DFT results

ScGaN₂ in No. 166
functional: PET-MAD-S 1.6 (machine-learned potential)
volume of the unit cell (hexagonal axes): 124.0 Å³
number of formula units Z: 3
volume per atom: 10.34 Å³

CoCu₃Al₄ in No. 123
functional: GGA-PBEsol
unit-cell volume: 99.99 Å³
number of atoms in the cell: 8

ordered Ta₀.₅Nb₀.₅Se₄ in No. 89
functional: GGA-PBE
conventional cell volume (10 atoms): 233.0 Å³

bismuth chromite (BiCrO₃) in No. 155
functional: GGA-PBE
volume of the conventional unit cell (hexagonal axes, Z = 6): 395.9 Å³
volume per atom: 13.20 Å³

Cs2S2O7 in C2
functional: r²SCAN
volume of the conventional unit cell (22 atoms): 465.3 Å³

FePtPdNi in Pmmm
functional: GGA-PBE
cell volume (4 atoms): 54.73 Å³

InCl in Fm-3m
functional: r2SCAN+rVV10
cell volume V (8 atoms): 252.3 Å³

Rh₈AgAu in No. 10
functional: GGA-PBEsol
conventional cell volume: 141.3 Å³
number of formula units Z: 1

LiHfRhGe in No. 216
functional: r²SCAN
unit cell volume: 238.6 Å³
number of atoms in the cell: 16

Na₁₃Ni₇O₂₀ in No. 2
functional: r2SCAN+U
volume of the unit cell (Z = 1): 400.4 Å³
volume per atom: 10.01 Å³

BaPt₄In₆ in No. 121
functional: r²SCAN
volume of the unit cell (Z = 2): 505.8 Å³

Rb₆OBr₄ in No. 167
functional: GGA-PBE
cell volume (hexagonal axes, Z = 6): 2592 Å³
volume per atom: 39.27 Å³

Ba₂HfZrO₆ in No. 123
functional: PET-OMat-S (machine-learned potential)
unit cell volume: 150.1 Å³
number of formula units Z: 1
volume per atom: 15.01 Å³

LaCdTl in No. 194
functional: r²SCAN
unit-cell volume: 169.9 Å³
number of atoms in the cell: 6

KNbO3 in P4mm
functional: HSE
cell volume (Z = 1): 64.88 Å³

filled skutterudite BaFe₄P₁₂
functional: GGA-PBE
volume of the unit cell (34 atoms): 489.9 Å³